{"formula": "Sr₃LaMn₂Ti₂O₁₂", "sg": "R3̄m", "xc": "r²SCAN+U", "V/N [Å³/atom]": 11.7}
{"formula": "Ba₃TiS₅", "sg": "I4/mcm", "xc": "r²SCAN with spin–orbit coupling", "intrinsic Saa(900 K) [μV/K]": 406, "undoped thermopower at 900 K with ∇T along c [μV/K]": 579}
{"formula": "Sr3Pd2Bi4", "sg": "C2/m", "xc": "r²SCAN+rVV10", "calculated band gap [eV]": 0.00}
{"formula": "CuNb₃O₈", "sg": "#14", "case": "Dy dopant on a Cu site", "xc": "r²SCAN with HSE06 band edges", "remark": "further charges may be stable", "PL band width W(300 K) for hole capture by the +1 state [eV]": 0.39}